Calculated properties

r²SCAN gives AlGaInP3 in P3m1, trigonal a hole effective mass m_h* harmonically averaged over directions of 0.274 m_e.
EV93 gives ordered Ga0.625Al0.375As in R3m, rhombohedral a hole effective mass m_h* harmonically averaged over directions of 0.192 m_e.